Simulation summary

crystal, space group, functional, result
half-Heusler ScAuSn, F-43m, r2SCAN meta-GGA, conventional cell volume (12 atoms) 269.9 Å³
CaRh3Zn2, P6/mmm, DFT (PBEsol), conventional cell volume 99.12 Å³; number of atoms in the cell 6